hexagonal Ge2Sb2Te5 / PBE / cell volume V (9 atoms) 284.8 Å³ / volume per atom 31.64 Å³
Hf3Ge3N8 (R-3m) / SevenNet-0 (machine-learned potential) / conventional cell volume (hexagonal axes, Z = 3) 497.5 Å³
VCoGe (P-43m) / PBEsol / unit cell volume 167.4 Å³ / number of formula units Z 4 / volume per atom 13.95 Å³
Na2V(SO4)F3 (P-1) / r²SCAN+U / volume of the unit cell 273.9 Å³ / number of formula units Z 2
InAl2GaN2Sb2 (Pm) / HSE06 / cell volume V 156.3 Å³ / number of formula units Z 1
HfTiSe4 (C2/c) / rVV10 / unit-cell volume 1163 Å³ / number of formula units Z 8
Fe3ScO6 (C2/c) / r²SCANh / volume of the conventional unit cell (Z = 8) 893.6 Å³
Mg2In3GaO8 (R-3m) / PBEsol / volume of the conventional unit cell (hexagonal axes) 513.2 Å³ / number of formula units Z 3
Cs2PaF7 (C2/c) / r2SCAN / volume of the conventional unit cell 738.0 Å³ / number of atoms in the cell 40
HfAuBe (P-62m) / r2SCAN / unit cell volume 145.1 Å³ / number of formula units Z 3 / volume per atom 16.12 Å³
Ba3SrO4 (Pm-3m) / r2SCAN / unit cell volume 162.9 Å³ / number of atoms in the cell 8
SrPdGe (P213) / r2SCAN / unit cell volume 292.1 Å³ / number of formula units Z 4 / volume per atom 24.34 Å³
FeThI5Br (P1) / r²SCAN+U / cell volume 339.8 Å³ / number of atoms in the cell 8
BaLa2Zn3 (P4/mmm) / HSE06 / cell volume V (Z = 1) 176.0 Å³ / volume per atom 29.33 Å³
HfNb3Zn4 (I4/mmm) / MACE-MPA-0 (machine-learned potential) / unit cell volume 263.7 Å³ / number of formula units Z 2
VCo2NiSi2 (P21/m) / PBEsol / volume of the unit cell (Z = 2) 134.7 Å³
Sr2GeO4 (P21/m) / PBE / cell volume (14 atoms) 231.3 Å³
YNi2Ga (R-3m) / PBEsol / unit cell volume (hexagonal axes, Z = 3) 193.7 Å³
MnIr5 (Cmmm) / PBEsol / conventional cell volume (12 atoms) 163.5 Å³ / volume per atom 13.63 Å³
Ga4Al3PAs6 (R3m) / r2SCAN / unit cell volume (hexagonal axes) 943.1 Å³ / number of atoms in the cell 42
NbNi (P4/mmm) / LDA / unit cell volume (2 atoms) 26.85 Å³ / volume per atom 13.43 Å³
Y2CoAu (Fm-3m) / PBE / cell volume (16 atoms) 342.1 Å³ / volume per atom 21.38 Å³
RuPd2Co3Si3 (Amm2) / PET-OMat-S (machine-learned potential) / unit cell volume 225.2 Å³ / number of formula units Z 2
FeNiZn2 (P4/mmm) / r²SCAN+rVV10 / unit cell volume 47.88 Å³ / number of formula units Z 1